r²SCAN+rVV10 run on aluminum (001) on SrVO3 (110) (cubic perovskite structure) (remark: this method failed its lab check) finished: work of separation = 1.44 J/m², work of adhesion (at most twice the metal's surface energy) = 1.44 J/m², contact angle = 78 degrees
r2SCAN meta-GGA run on Li2BeSiO4 in P21/c, (031) surface finished: surface energy = 0.86 J/m²
r2SCAN meta-GGA run on MnYGe3 in P63/mmc finished: nearest neighbours (Mn–Ge) = 2.52 Å, nearest neighbours (Y–Ge) = 3.07 Å
HSE06 hybrid DFT run on Al2InFe in I4/mmm (remark: doubtful) finished: lowest optical phonon at the zone centre (negative if imaginary) = 107.7 cm⁻¹
PBEsol+DMFT run on TiTaMoCo in Imm2 finished: largest lasting moment of a d shell in the paramagnet = 0.358 μB, largest instantaneous moment of a d shell = 1.727 μB, mass enhancement of the quasiparticles = 1.327
r²SCAN+rVV10 run on Ag2CeFr2Te4 in C2/m finished: formation energy = -1.02 eV per atom
r²SCAN+rVV10 shifted to the HSE06 gap run on Nb4P2S21 in C2 finished: calculated onset above band gap = 0.36 eV, onset of direct absorption at 10 per μm = 3.35 eV, direct absorption at 589 nm = 0.00 per μm, efficiency of an ideal solar cell 0.5 μm thick by direct absorption = 11.5 %
DFT-LDA run on Pb2SeTe in Cm (remark: doubtful: the gap is so narrow that the bands may be inverted) finished: electron effective mass = 0.11 electron masses